First-principles data

| Crystal | Symmetry | Theory | Y 4d projected DOS at the Fermi level (states/eV per Y atom) | Zr 4d projected DOS at the Fermi level (states/eV per Zr atom) | O 2p projected DOS at the Fermi level (states/eV per O atom) |
|---|---|---|---|---|---|
| Y2MgZrO | P4/mmm | r²SCAN | 0.71 | 1.18 | 0.049 |